Calculated properties

compound & space group & system & method & result \\
\hline
C4H12N2O6V2 & P21/c & - & r²SCAN+U+rVV10 & energy spacing of the two uppermost valence bands 0.00 eV \\
LuGaB$_2$O$_6$ & R$\bar{3}$ & -1.5% (0001) biaxial strain & DFT-r2SCAN & effective mass of electrons 0.59 mₑ \\
Cr$_2$Co & Fd$\bar{3}$m & -1.5% (111) biaxial strain & MEAM (force field) & lowest ω$_{opt}$(Γ) (< 0 if imaginary) 393.8 1/cm \\
Ag$_9$Zn$_2$Al & P4/mmm & - & DFT-r2SCAN & shortest Ag–Ag distance 2.85 Å; NN Ag–Al separation 2.86 Å; NN Ag–Zn separation 2.86 Å \\
Zn$_2$CdO$_3$ & Cmc2$_1$ & - & DFT-PBEsol & average volume per atom 13.0 Å³ per atom \\
FeCo$_4$Pd & P6/mmm & - & DFT-PBEsol & magnetic moment per atom 1.61 μ_B/atom \\
AgMnS$_2$ & C2/m & - & DFT-r2SCAN & principal component of the electric field gradient at the sulfur site 3.11 ×10²¹ V/m²; EFG asymmetry parameter η at the S site 0.02; S quadrupolar coupling magnitude 5.23 MHz; highest S NQR frequency 2.61 MHz \\
K$_4$TlBr$_5$ & Immm & - & DFT-HSE06 & calculated VBM–CBM gap 4.43 eV \\